Q: What does DFT (r2SCAN) give for EuAuGa (Pnma)?
A: The magnetic moment is 0.00 μB/formula unit.

Task: estimate the r2SCAN+rVV10 result for TiTaC2 (R-3m).
Answer: total magnetic moment 0.00 μB/formula unit